Simulation summary

Rb₂CdGeTe₄ (space group I4̄2m) by WC -> computed bandgap energy 0.63 eV
Be₃Zn₅S₈ (space group P3m1) by hybrid DFT (HSE06) -> computed bandgap energy 4.02 eV